## CdSe(111)A [F-43m]/NiTiO3(0001) [R-3] interface
r2SCAN+rVV10 with HSE06 band edges results
valence offset (film less substrate): 1.78 eV
conduction offset (film less substrate): -1.00 eV

## AlGaAs2(100) [P-4m2] [zincblende (110)]/CuBr(110) [F-43m] interface
r2SCAN+rVV10 results
remark: not checked against measurements
valence offset (film less substrate): -0.04 eV
conduction offset (film less substrate): 0.46 eV

## CdSiAs2(101) [I-42d]/CdSnP2(101) [I-42d] interface
r2SCAN+rVV10 with HSE06 band edges results
remark: not checked against measurements
valence offset (film less substrate): 0.21 eV
conduction offset (film less substrate): 0.47 eV

## InGaN2(010) [Pmc2_1] [wurtzite (10-10)]/ZnO(10-10) [P6_3mc] interface
r2SCAN+rVV10 with HSE06 band edges results
valence offset (film less substrate): 1.02 eV
conduction offset (film less substrate): 0.0939 eV